When hole transport in AgCuCdSiTe4 (I-4, tetragonal) is calculated with r2SCAN + SOC (remark: The undoped crystal's own electrons and holes change the coefficient by 10 μV/K or more up to 10¹⁸ per cm³ at 600 K and up to 10¹⁹ at 900 K, and the second set's often at heavier doping and lower temperature too. Those values, of which some even have their sign reversed, hang on the gap, and on giving electrons and holes the same relaxation time. r2SCAN usually makes a gap too narrow. HSE06 gives these bands a gap of 0.96 eV), the max. power factor/τ (T = 300 K) is 5.2 ×10¹⁰ W/(m K² s), the max. power factor/τ (T = 600 K) is 20 ×10¹⁰ W/(m K² s) and the max. power factor/τ (T = 900 K) is 38 ×10¹⁰ W/(m K² s). When hole transport in VFeRuAl (F-43m, cubic) is calculated with r2SCAN + SOC (remark: The undoped crystal's own electrons and holes change the coefficient by 10 μV/K or more up to 10²⁰ per cm³ at 300 K, up to 10²¹ at 600 K and up to 10²¹ at 900 K, and the second set's often at heavier doping and lower temperature too. Those values, of which some even have their sign reversed, hang on the overlap, and on giving electrons and holes the same relaxation time. HSE06 gives these bands a gap of 0.71 eV), the max. power factor/τ (T = 300 K) is 5.4 ×10¹⁰ W/(m K² s), the max. power factor/τ (T = 600 K) is 17 ×10¹⁰ W/(m K² s) and the max. power factor/τ (T = 900 K) is 28 ×10¹⁰ W/(m K² s). When hole transport in Pb3SnTe4 (Pm-3m, cubic) is calculated with HSE06 + SOC, the max. power factor/τ (T = 300 K) is 45 ×10¹⁰ W/(m K² s), the max. power factor/τ (T = 600 K) is 80 ×10¹⁰ W/(m K² s) and the max. power factor/τ (T = 900 K) is 100 ×10¹⁰ W/(m K² s). When n-type conduction in marcasite-type ruthenium diantimonide (Pnnm, orthorhombic) is calculated with HSE06 + SOC, the max. power factor/τ (T = 300 K) is 7.9 ×10¹⁰ W/(m K² s), the max. power factor/τ (T = 600 K) is 23 ×10¹⁰ W/(m K² s) and the max. power factor/τ (T = 900 K) is 42 ×10¹⁰ W/(m K² s). When n-type conduction in CuAlGeS4 (I-4, tetragonal) is calculated with HSE06 + SOC, the (PF/τ)_max (300 K, abs(S) ≥ 100 μV/K) is 5.3 ×10¹⁰ W/(m K² s). When electrons in Cs2CeCl6 (P-3m1) is calculated with r2SCAN + SOC (remark: The undoped crystal's own electrons and holes change the coefficient by 10 μV/K or more up to 10¹⁹ per cm³ at 900 K, and the second set's often at heavier doping and lower temperature too. Those values, of which some even have their sign reversed, hang on the gap, and on giving electrons and holes the same relaxation time. r2SCAN usually makes a gap too narrow. HSE06 gives these bands a gap of 3.09 eV; The electrons are so heavy that they may hop rather than move in bands, which the calculation assumes), the max. power factor/τ (T = 300 K) is 0.014 ×10¹⁰ W/(m K² s) and the max. power factor/τ (T = 600 K) is 0.081 ×10¹⁰ W/(m K² s). When electrons in CsH5P2O6 (C2/c) is calculated with HSE06 + SOC, the max. power factor/τ (T = 300 K) is 9.3 ×10¹⁰ W/(m K² s), the max. power factor/τ (T = 600 K) is 21 ×10¹⁰ W/(m K² s) and the max. power factor/τ (T = 900 K) is 26 ×10¹⁰ W/(m K² s). When holes in MoP2 (Cmc21) is calculated with r2SCAN + SOC (remark: The undoped crystal's own electrons and holes change the coefficient by 10 μV/K or more up to 10²¹ per cm³ at 300 K, up to 10²¹ at 600 K and up to 10²¹ at 900 K, and the second set's often at heavier doping and lower temperature too. Those values, of which some even have their sign reversed, hang on the overlap, and on giving electrons and holes the same relaxation time. r2SCAN can close a real gap. HSE06 gives these bands no gap), the max. power factor/τ (T = 300 K) is 0.015 ×10¹⁰ W/(m K² s), the max. power factor/τ (T = 600 K) is 0.018 ×10¹⁰ W/(m K² s) and the max. power factor/τ (T = 900 K) is 0.012 ×10¹⁰ W/(m K² s). We ran r2SCAN + SOC on hole transport in HfTi2O6 (C2/m, monoclinic) and found that its max. power factor/τ (T = 300 K) is 33 ×10¹⁰ W/(m K² s), its max. power factor/τ (T = 600 K) is 56 ×10¹⁰ W/(m K² s) and its max. power factor/τ (T = 900 K) is 65 ×10¹⁰ W/(m K² s). We ran HSE06 + SOC on hole transport in Ba4Te2SeS (P2/m, monoclinic) and found that its max. power factor/τ (T = 300 K) is 4.6 ×10¹⁰ W/(m K² s), its max. power factor/τ (T = 600 K) is 15 ×10¹⁰ W/(m K² s) and its max. power factor/τ (T = 900 K) is 26 ×10¹⁰ W/(m K² s). We ran r2SCAN + SOC on n-type conduction in Cu2MgSiS4 (I-42m, tetragonal) and found that its (PF/τ)_max (300 K, abs(S) ≥ 100 μV/K) is 2.1 ×10¹⁰ W/(m K² s). We ran r2SCAN + SOC on n-type conduction in HfOSe (P213, cubic) and found that its max. power factor/τ (T = 300 K) is 15 ×10¹⁰ W/(m K² s), its max. power factor/τ (T = 600 K) is 36 ×10¹⁰ W/(m K² s) and its max. power factor/τ (T = 900 K) is 49 ×10¹⁰ W/(m K² s). When electrons in Si5O(PO4)6 (R-3) is calculated with HSE06 + SOC, the max. power factor/τ (T = 300 K) is 3.1 ×10¹⁰ W/(m K² s), the max. power factor/τ (T = 600 K) is 8.5 ×10¹⁰ W/(m K² s) and the max. power factor/τ (T = 900 K) is 15 ×10¹⁰ W/(m K² s). We ran HSE06 + SOC on electrons in AgMgGaF6 (P-31c) and found that its max. power factor/τ (T = 300 K) is 3.0 ×10¹⁰ W/(m K² s) and its max. power factor/τ (T = 900 K) is 17 ×10¹⁰ W/(m K² s). We ran HSE06 + SOC on holes in Si2TeSe3 (Cm) and found that its max. power factor/τ (T = 300 K) is 11 ×10¹⁰ W/(m K² s), its max. power factor/τ (T = 600 K) is 23 ×10¹⁰ W/(m K² s) and its max. power factor/τ (T = 900 K) is 28 ×10¹⁰ W/(m K² s). We ran r2SCAN + SOC on n-type conduction in CaBi4O9 (P2/c, monoclinic) and found that its max. power factor/τ (T = 300 K) is 5.8 ×10¹⁰ W/(m K² s), its max. power factor/τ (T = 600 K) is 13 ×10¹⁰ W/(m K² s) and its max. power factor/τ (T = 900 K) is 18 ×10¹⁰ W/(m K² s). When holes in Ba2Bi2O2S3 (C2/m) is calculated with HSE06 + SOC, the max. power factor/τ (T = 300 K) is 9.6 ×10¹⁰ W/(m K² s), the max. power factor/τ (T = 600 K) is 28 ×10¹⁰ W/(m K² s) and the max. power factor/τ (T = 900 K) is 42 ×10¹⁰ W/(m K² s). We ran HSE06 + SOC on electrons in K2AgAs (Cmcm) and found that its max. power factor/τ (T = 300 K) is 5.1 ×10¹⁰ W/(m K² s), its max. power factor/τ (T = 600 K) is 18 ×10¹⁰ W/(m K² s) and its max. power factor/τ (T = 900 K) is 36 ×10¹⁰ W/(m K² s). We ran HSE06 on holes in TlTbTe2 (R-3m) and found that its max. power factor/τ (T = 300 K) is 1.8 ×10¹⁰ W/(m K² s), its max. power factor/τ (T = 600 K) is 5.1 ×10¹⁰ W/(m K² s) and its max. power factor/τ (T = 900 K) is 9.4 ×10¹⁰ W/(m K² s). We ran r2SCAN + SOC on hole transport in BaCuAs (P63/mmc, hexagonal) (remark: The undoped crystal's own electrons and holes change the coefficient by 10 μV/K or more up to 10²⁰ per cm³ at 300 K, up to 10²⁰ at 600 K and up to 10²⁰ at 900 K, and the second set's often at heavier doping and lower temperature too. Those values, of which some even have their sign reversed, hang on the overlap, and on giving electrons and holes the same relaxation time. r2SCAN can close a real gap. HSE06 gives these bands a gap of 0.10 eV) and found that its max. power factor/τ (T = 300 K) is 3.3 ×10¹⁰ W/(m K² s), its max. power factor/τ (T = 600 K) is 11 ×10¹⁰ W/(m K² s) and its max. power factor/τ (T = 900 K) is 25 ×10¹⁰ W/(m K² s). We ran HSE06 + SOC on n-type conduction in Na3VO3S (R3c, rhombohedral) (remark: The electrons are so heavy that they may hop rather than move in bands, which the calculation assumes) and found that its max. power factor/τ (T = 300 K) is 13 ×10¹⁰ W/(m K² s), its max. power factor/τ (T = 600 K) is 13 ×10¹⁰ W/(m K² s) and its max. power factor/τ (T = 900 K) is 12 ×10¹⁰ W/(m K² s). When electrons in Cu2O (Pn-3m) is calculated with r2SCAN + SOC (remark: The undoped crystal's own electrons and holes change the coefficient by 10 μV/K or more up to 10¹⁹ per cm³ at 900 K, and the second set's often at heavier doping and lower temperature too. Those values hang on the gap, and on giving electrons and holes the same relaxation time. r2SCAN usually makes a gap too narrow. HSE06 gives these bands a gap of 1.92 eV), the max. power factor/τ (T = 300 K) is 4.1 ×10¹⁰ W/(m K² s), the max. power factor/τ (T = 600 K) is 11 ×10¹⁰ W/(m K² s) and the max. power factor/τ (T = 900 K) is 21 ×10¹⁰ W/(m K² s). We ran HSE06 + SOC on hole transport in CaLaCuSe2S (Cmcm, orthorhombic) and found that its max. power factor/τ (T = 300 K) is 6.3 ×10¹⁰ W/(m K² s), its max. power factor/τ (T = 600 K) is 24 ×10¹⁰ W/(m K² s) and its max. power factor/τ (T = 900 K) is 40 ×10¹⁰ W/(m K² s). When hole transport in Ba2GeO2S2 (P21/m, monoclinic) is calculated with HSE06 + SOC, the max. power factor/τ (T = 300 K) is 13 ×10¹⁰ W/(m K² s), the max. power factor/τ (T = 600 K) is 20 ×10¹⁰ W/(m K² s) and the max. power factor/τ (T = 900 K) is 25 ×10¹⁰ W/(m K² s).